Q: What does HSE give for Ag₂Sb₂MnSe₆ (#12)?
A: The magnetic moment is 0.4 μB per atom.

Q: What does r²SCAN give for Li3Ca2PtO6 (C2/m)?
A: The magnetic moment is 0.1 μB per atom.

Q: What does r2SCAN+U give for RbKUCl6 (P-31c)?
A: The magnetic moment is 0.2 μB per atom.

Task: estimate the WC result for Cr₂PtAu₅ (#139).
Answer: magnetic moment 1.1 μB per atom

Q: What does r²SCAN give for SrAu₃In₃ (#59)?
A: The magnetic moment is 0.0 μB per atom.

Q: What does r2SCAN+U give for Cs₂Ni₃CoF₁₂ (#12)?
A: The magnetic moment is 0.1 μB per atom.

Task: estimate the r²SCAN result for CaLa₆Y (#123).
Answer: magnetic moment 0.0 μB per atom

Q: What does optB86b-vdW give for AuCu3-type TmPt₃ (remark: 4f moments left out)?
A: The magnetic moment is 0.0 μB per atom.

Task: estimate the r²SCAN result for Fe₄Pt₅ (#139).
Answer: magnetic moment 1.7 μB per atom

Task: estimate the HSE result for SrAl2O4 (Pnma).
Answer: magnetic moment 0.0 μB per atom

Q: What does GGA-PBEsol give for Fe4Pt3Mn (Pmmm)?
A: The magnetic moment is 1.9 μB per atom.

Task: estimate the r²SCAN result for NiIr₃ (#166).
Answer: magnetic moment 0.2 μB per atom